Computed values

* IrMnS3 (R-3, no. 148), at 600 K: r²SCAN cubic forces at classical thermal displacements percent of harmonic 22, four phonon percent of heat carrying phonons scattering 7, tunnelling percent of conductivity 6
* O13Sc2Te5 (P-1, no. 2), at 300 K: r2SCAN+rVV10 cubic forces at classical thermal displacements percent of harmonic 15, four phonon percent of heat carrying phonons scattering 7, tunnelling percent of conductivity 20